HgKRbSe in No. 119 | DFT (PBEsol) | unit cell volume (Z = 2): 256.1 Å³ | volume per atom: 32.02 Å³